Simulation summary

* AgAl16Ti7O40 (space group Fmm2): r²SCAN volume 10.2 Å³/atom
* BaNbS3 (space group Pm-3m), +1.5% biaxial strain in the (001) plane: r²SCAN volume 23.7 Å³/atom
* trigonal ordered Hg₀.₁₂₅Cd₀.₈₇₅S₀.₇₅Se₀.₂₅ (space group P3m1, no. 156): SCAN volume 26.0 Å³/atom
* ilmenite-type ZnSnO3 (space group R-3): GGA-PBEsol volume 11.4 Å³/atom